Simulation summary

When BeLiVO4 (space group I-4) (biaxial ε_∥ = +2.25%, (100) plane) is calculated with r2SCAN meta-GGA, the lowest Γ-point phonon frequency excluding acoustic modes (imaginary reported as negative) is 221.5 cm^-1, the direction-averaged optical dielectric constant is 3.306 and the direction-averaged n(0) is 1.818. We ran r2SCAN+SOC on V6CrSn (space group Pm-3) and found that its V orbital moment for magnetization along the a axis is -0.005 Bohr magnetons and its Cr orbital moment for magnetization along the a axis is -0.021 Bohr magnetons. We ran PET-OMat-S (machine-learned potential) on W3Mn (space group Cmmm) and found that its lowest Γ-point phonon frequency excluding acoustic modes (imaginary reported as negative) is 85.60 cm^-1. When Au6ZnSb (space group P4/mmm) is calculated with r2SCAN meta-GGA, the Au–Au nearest-neighbor distance is 2.86 Å, the Au–Zn nearest-neighbor distance is 2.86 Å and the Au–Sb nearest-neighbor distance is 2.88 Å. When Pd3PtAg2 (space group P21/m) is calculated with r2SCAN meta-GGA, the Fermi-level DOS projected onto Pd 4d orbitals (per eV per Pd atom) is 1.25, the Fermi-level DOS projected onto Pt 5d orbitals (per eV per Pt atom) is 1.16 and the Fermi-level DOS projected onto Ag 4d orbitals (per eV per Ag atom) is 0.078. When Mg5Pt6Zn (space group Cmmm) is calculated with r2SCAN meta-GGA, the Fermi-level DOS projected onto Pt 5d orbitals (per eV per Pt atom) is 0.12 and the Fermi-level DOS projected onto Zn 3d orbitals (per eV per Zn atom) is 0.007. When CeFe2Al8 (space group Pbam) is calculated with r2SCAN meta-GGA, the calculated band gap is 0.00 eV. When antisite Si on the Mg sublattice (SiMg) in wurtzite-stannite Cu2MgSiS4 is calculated with r2SCAN with HSE06 band edges (remark: further charges may be stable), the PL FWHM (300 K, electron capture, initial charge +1) is 0.43 eV.